Simulation summary

Within r²SCAN, gamma-Sr<sub>2</sub>GeSe<sub>4</sub> is found to have a conventional cell volume of 825.6 Å³ and a number of formula units Z of 4.
Within GGA-PBE, NaCl-type lithium bromide is found to have a conventional cell volume of 167.1 Å³ and a number of formula units Z of 4.
Within HSE, tetragonal SrPbCu<sub>4</sub>O<sub>4</sub> in No. 119 is found to have a conventional cell volume of 299.3 Å³ and a number of atoms in the cell of 20.
Within GGA-PBEsol, hexagonal U<sub>2</sub>Mn in No. 191 is found to have a conventional cell volume of 47.75 Å³ and a number of formula units Z of 1.
orthorhombic Sr<sub>8</sub>Cu<sub>3</sub>In<sub>4</sub>N<sub>5</sub> in No. 71 was studied in GGA-PBE, where its conventional cell volume (Z = 2) equals 914.8 Å³.
monoclinic Sr(VO)<sub>2</sub>(PO<sub>4</sub>)<sub>2</sub>·4H<sub>2</sub>O in No. 9 was studied in r2SCAN+U, where its conventional cell volume equals 1023 Å³, its number of formula units Z equals 4 and its volume per atom equals 9.470 Å³.
Within r²SCAN, cubic copper in No. 225 is found to have a conventional cell volume (4 atoms) of 45.76 Å³.
rhombohedral Pb<sub>2</sub>GeI<sub>6</sub> in No. 166 was studied in rVV10, where its conventional cell volume (hexagonal axes) equals 1095 Å³ and its number of formula units Z equals 3.
Within EAM (force field), tetragonal AuPd<sub>2</sub> in No. 139 is found to have a conventional cell volume (6 atoms) of 92.83 Å³.
24R-silicon carbide in No. 160 was studied in PET-MAD-S 1.6 (machine-learned potential), where its conventional cell volume (hexagonal axes, 48 atoms) equals 496.8 Å³ and its volume per atom equals 10.35 Å³.
orthorhombic TaRuFeZn in No. 44 was studied in PET-OMat-S (machine-learned potential), where its conventional cell volume equals 112.2 Å³, its number of atoms in the cell equals 8 and its volume per atom equals 14.02 Å³.
Within SevenNet-l3i5 (machine-learned potential), hexagonal HfZr in No. 187 is found to have a conventional cell volume of 46.04 Å³ and a number of formula units Z of 1.
Within CHGNet 0.3.0 (machine-learned potential), orthorhombic NbMo in No. 65 is found to have a conventional cell volume (4 atoms) of 68.13 Å³ and a volume per atom of 17.03 Å³.
Within PBE+D3(BJ), Bi2Sb2S3Te3 in Cm is found to have a conventional cell volume of 558.3 Å³ and a number of formula units Z of 2.
Within BEEF-vdW, Zr6CoIn2 in P-62m is found to have a conventional cell volume (Z = 1) of 195.5 Å³.
orthorhombic Ti<sub>2</sub>TaNbC<sub>4</sub> in No. 25 was studied in HSE, where its conventional cell volume equals 84.11 Å³ and its number of atoms in the cell equals 8.
tetragonal La<sub>2</sub>Y<sub>4</sub>Sn<sub>3</sub>O<sub>2</sub> in No. 139 was studied in r2SCAN+rVV10, where its conventional cell volume (22 atoms) equals 561.0 Å³.
Within PET-OMat-S+D3(BJ) (machine-learned potential), antifluorite lithium sulfide is found to have a conventional cell volume of 171.8 Å³, a number of atoms in the cell of 12 and a volume per atom of 14.32 Å³.
monoclinic Mg<sub>2</sub>ZnHgSSe<sub>3</sub> in No. 6 was studied in PET-OMAD-S+D3(BJ) (machine-learned potential), where its conventional cell volume equals 192.5 Å³ and its number of formula units Z equals 1.
tetragonal CrCo<sub>2</sub>CuN in No. 123 was studied in r²SCAN (remark: doubtful), where its conventional cell volume equals 53.80 Å³ and its number of atoms in the cell equals 5.
beta-silicon nitride was studied in PET-OMat-S (machine-learned potential), where its conventional cell volume (Z = 2) equals 148.6 Å³ and its volume per atom equals 10.62 Å³.
Within r2SCAN+U, BaMnFe4O8 in P-31m is found to have a conventional cell volume (Z = 1) of 182.3 Å³ and a volume per atom of 13.02 Å³.
Within LDA, tetragonal ScW<sub>2</sub>Si<sub>2</sub> in No. 127 is found to have a conventional cell volume (Z = 2) of 148.8 Å³.
Within r2SCAN+D3(BJ)-ATM, Sr3Ca5N4Se in Cm is found to have a conventional cell volume (26 atoms) of 626.0 Å³.